At the r²SCAN level, Ca₂Li₃Ga [Cm] shows a unit cell volume (12 atoms) of 298.6 Å³.
At the PET-OMAD-S+D3(BJ) (machine-learned potential) level, H5NBr2 [Imm2] shows a unit cell volume of 239.3 Å³ and a number of atoms in the cell of 16.